Ca3Y4O9 in C2/m by a learned potential, on a structure that the potential relaxed and DFT didn't => MLIP-relaxed volume (no DFT relaxation) 15.12 Å³ per atom, E_f (MLIP energy and geometry, not DFT-relaxed) -3.596 eV/atom, energy relative to competing phases from a machine-learning potential, on a geometry optimized with the potential but not with DFT 135 meV/atom
Co₄Fe₄Ge₃Na₂Sb₂₁ in R3 by a learned potential, on a structure that the potential relaxed and DFT didn't => MLIP-relaxed volume (no DFT relaxation) 21.58 Å³ per atom, E_f (MLIP energy and geometry, not DFT-relaxed) -0.124 eV/atom, energy relative to competing phases from a machine-learning potential, on a geometry optimized with the potential but not with DFT 54 meV/atom